Formula  Space group  Functional  Volume of the unit cell [Å³]  Number of atoms in the cell
In6PdLa  P4/mmm  r²SCAN  201.6  8